DFT results

Formula & Space group & Theory & Remark & Result \\
\hline
trigonal molybdenum zinc silicide (Mo$_3$ZnSi$_5$) & P3$_2$21 & r²SCAN & - & density 6.72 g cm⁻³; E$_{coh}$ per atom 4.99 eV atom⁻¹; density of states at the Fermi level 0.425 per eV per atom \\
InSn4Sb7 & P-3m1 & r2SCAN+rVV10 & - & density 6.88 g cm⁻³; energy relative to the most stable decomposition products 39 meV atom⁻¹; E$_{coh}$ per atom 3.01 eV atom⁻¹; density of states at the Fermi level 0.42 per eV per atom \\
amorphous Zn60Al40 oxide & - & r2SCAN+rVV10 & a learned potential made the glass & density 4.45 g cm⁻³ \\
tetragonal Cd$_3$SiO$_5$ & P4/nmm & r2SCAN+rVV10 & - & density 6.42 g cm⁻³; energy relative to the most stable decomposition products 4 meV atom⁻¹; E$_{coh}$ per atom 4.50 eV atom⁻¹ \\
monoclinic AgH$_2$F$_3$ & C2/c & r²SCAN & - & density 4.53 g cm⁻³ \\
hexagonal NbNi$_2$ intermetallic & P6/mmm & r²SCAN & - & density 9.069 g cm⁻³; mean nearest-neighbour (NN) spacing 2.458 Å; unit cell dimension a 4.134 Å; c 2.601 Å; mean Nb-site bond distance (CN = 14) 2.702 Å \\
a-Hf-La-O-N (cation ratio Hf:La = 74:26, N/(N+O) = 0.41) & - & r2SCAN+rVV10 & a learned potential made the glass & density 8.77 g cm⁻³ \\
tetragonal ScPtCd intermetallic & I4mm & r²SCAN & - & density 10.54 g cm⁻³; mean nearest-neighbour (NN) spacing 2.802 Å; unit cell dimension a 3.500 Å; c 9.066 Å; mean Cd-site bond distance (CN = 10) 2.953 Å \\
a-Hf$_{0.62}$Ta$_{0.28}$Bi$_{0.1}$O$_x$ & - & r2SCAN+rVV10 & a learned potential made the glass & density 8.907 g cm⁻³; Young modulus 123.603 GPa; average cation CN 6.214; average bond distance 2.095 Å; formation energy per atom -3.337 eV atom⁻¹ \\
monoclinic Ni$_4$TlPb$_4$Bi$_8$ intermetallic & P2$_1$ & r²SCAN & - & density 9.91 g cm⁻³; energy relative to the most stable decomposition products 49 meV atom⁻¹; E$_{coh}$ per atom 2.94 eV atom⁻¹; density of states at the Fermi level 0.43 per eV per atom \\
a-Ga–Te–S (10 at.% Ga, 55 at.% Te and 35 at.% S) & - & r2SCAN+rVV10 & a learned potential made the glass & density 4.788 g cm⁻³; Young modulus 21.547 GPa; mean coordination number (MCN) 2.403; average bond distance 2.548 Å; formation energy per atom -0.075 eV atom⁻¹ \\
trigonal iron cobalt nickel germanide (FeCoNi$_2$Ge$_2$) & P$\bar{3}$m1 & r²SCAN & - & density 8.80 g cm⁻³; energy relative to the most stable decomposition products 111 meV atom⁻¹; E$_{coh}$ per atom 4.55 eV atom⁻¹; density of states at the Fermi level 0.45 per eV per atom \\
CaMgHf2O6 & Pmc21 & r²SCAN & - & density 7.17 g cm⁻³; energy relative to the most stable decomposition products 68 meV atom⁻¹; E$_{coh}$ per atom 6.85 eV atom⁻¹ \\
a-Mo–W–B–N (37 at.% Mo, 13 at.% W, 40 at.% B and 10 at.% N) & - & r²SCAN & a learned potential made the glass & density 9.69 g cm⁻³ \\
Y2CuGe4 & Amm2 & r²SCAN & - & density 6.43 g cm⁻³ \\
monoclinic Na$_2$Si$_7$As$_6$ & C2/m & r2SCAN+rVV10 & - & density 3.36 g cm⁻³; energy relative to the most stable decomposition products 20 meV atom⁻¹; E$_{coh}$ per atom 3.85 eV atom⁻¹ \\
W–Ni–Ti–Al metallic glass (59 at.% W, 25 at.% Ni, 9 at.% Ti and 7 at.% Al) & - & r²SCAN & a learned potential made the glass & density 14.546 g cm⁻³; mean coordination number (MCN) 12.543; average bond distance 2.771 Å; formation energy per atom 0.174 eV atom⁻¹ \\
a-SnAlO$_x$ (Sn:Al = 80:20) & - & r2SCAN+rVV10 & a learned potential made the glass & density 6.09 g cm⁻³ \\
rhombohedral Ni$_5$Ir$_2$Al$_5$GeSi$_2$ & R3m & r²SCAN & - & density 8.18 g cm⁻³; energy relative to the most stable decomposition products 82 meV atom⁻¹; E$_{coh}$ per atom 5.17 eV atom⁻¹; density of states at the Fermi level 0.31 per eV per atom \\
LiCu2AsS4 & I-42m & r²SCAN & - & density 3.72 g cm⁻³; energy relative to the most stable decomposition products 12 meV atom⁻¹; E$_{coh}$ per atom 3.52 eV atom⁻¹ \\
monoclinic Sc$_5$AsTe$_5$ & C2/m & r2SCAN+rVV10 & - & density 5.42 g cm⁻³; energy relative to the most stable decomposition products 45 meV atom⁻¹; E$_{coh}$ per atom 4.76 eV atom⁻¹; density of states at the Fermi level 0.43 per eV per atom \\
hexagonal La$_6$IrIn$_2$ intermetallic & P$\bar{6}$2m & r²SCAN & - & density 7.21 g cm⁻³ \\
a-Li$_{0.35}$Al$_{0.34}$Si$_{0.31}$O$_x$ & - & r2SCAN+rVV10 & a learned potential made the glass & density 2.560 g cm⁻³; Young modulus 91.162 GPa; average cation CN 4.080; average bond distance 1.820 Å; formation energy per atom -2.945 eV atom⁻¹ \\
orthorhombic NbCuSiSb & Pmmn & r2SCAN+rVV10 & - & density 7.74 g cm⁻³; energy relative to the most stable decomposition products 51 meV atom⁻¹; E$_{coh}$ per atom 4.98 eV atom⁻¹; density of states at the Fermi level 0.21 per eV per atom \\